crystal; symmetry; system; functional; remark; result
IrPdGe2; Pmn21; -; DFT (LDA); -; density of electronic states g(E) within roughly 0.2 eV on either side of the Fermi level 0.193 states/eV per atom
tetragonal MgNbO6Ru; P42nm, no. 102; -; DFT (r2SCAN); -; "convex hull distance ΔE_hull 44 meV per atom; atomization energy per atom 5.72 eV atom⁻¹; mass density 5.24 g/cc"
La6CoI10; P-1; -; r2SCAN+rVV10; -; "convex hull distance ΔE_hull 15 meV per atom; atomization energy per atom 4.11 eV atom⁻¹; mass density 5.15 g/cc"
monoclinic GaLa2N3; C2/c, no. 15; Ga on the N site, site 4e at 0 0.99 0.25; r2SCAN with HSE06 band edges; further charges may be stable; "(1−/0) charge transition level above the VBM 1.77 eV; (1−/0) charge transition level below the CBM 0.85 eV; (2−/1−) charge transition level above the VBM 2.34 eV; (2−/1−) charge transition level below the CBM 0.29 eV"
monoclinic CoHf2In; C2/m, no. 12; -; DFT (r2SCAN); -; "principal EFG component V_zz at the Co site 6.74 ×10²¹ V/m²; η_Q(Co) 0.76; Co quadrupolar coupling magnitude 68.4 MHz; Co NQR frequency ν_NQR (highest line) 13.8 MHz; principal EFG component V_zz at the In site -19.5 ×10²¹ V/m²; η_Q(In) 0.10"
Ag (100) [Fm-3m] on a MgMoN2 (10-12) [P63/mmc] substrate, coincidence cell 2; -; -; r2SCAN+rVV10; -; "minimum distance across the interface d_min 2.29 Å; dipole-induced potential shift at the interface -0.202 eV"
SrMnCuGe2; I-4m2; (101) surface, ending in Sr over Cu; DFT (r2SCAN); -; work function φ 1.83 eV
cubic ReSTe; F-43m, no. 216; -; r2SCAN+SOC; The undoped crystal's own electrons and holes change the coefficient by 10 μV/K or more up to 10¹⁹ per cm³ at 300 K, up to 10¹⁹ at 600 K and up to 10²⁰ at 900 K, and the second set's often at heavier doping and lower temperature too. Those values hang on the gap, and on giving electrons and holes the same relaxation time. r2SCAN usually makes a gap too narrow. HSE06 gives these bands a gap of 0.43 eV; "number density of carriers of each sign without doping at room temperature 1.6e+18 per cm³; number density of carriers of each sign without doping at 600 K 1.8e+19 per cm³; number density of carriers of each sign without doping at 900 K 6.3e+19 per cm³"
monoclinic GeSe3Si; C2/m, no. 12; -; r2SCAN+rVV10; -; distance of closest approach between atoms of different layers 3.55 Å
cubic B3Ca4N6Na; Im-3m, no. 229; -; hybrid DFT (HSE06); -; computed bandgap energy 3.18 eV
orthorhombic InO4ScZn; Imma, no. 74; -; hybrid DFT (HSE06); -; computed minimum vertical band gap 4.155 eV
orthorhombic Ba2Ga3Pt; Fmmm, no. 69; -; DFT (r2SCAN); -; "shortest Pt–Ga distance 2.51 Å; NN Ga–Ga separation 2.52 Å; shortest Ba–Pt distance 3.37 Å; shortest Ba–Ga distance 3.48 Å"
Ni2GeSi; Pmc21; (010) surface, ending in Si over Ni; DFT (r2SCAN); -; work function φ 4.53 eV
trigonal Hg3S6Se2Zn5; P3m1, no. 156; +0.8% biaxial strain in the (0001) plane; Stillinger-Weber (force field); -; "energy relative to the unstrained structure 1.061 meV per atom; half-trace of the in-plane stress tensor (compression negative) 0.954 GPa"
CaZnSnF6; P312; -; DFT (r2SCAN); -; "shear modulus 13.8 GPa; elastic modulus 38.5 GPa; Poisson's ratio (μ) 0.40; mass density 4.09 g/cc; bulk modulus (K) 59.9 GPa; universal elastic anisotropy index 3.2"
BaAsH; P21/m; -; r2SCAN+rVV10; -; "effective mass of electrons at an angle of 7° to the normal of the ab plane 0.27 mₑ; electron effective mass along b 0.50 mₑ; effective mass of electrons at an angle of 7° to the crystallographic a axis 0.74 mₑ"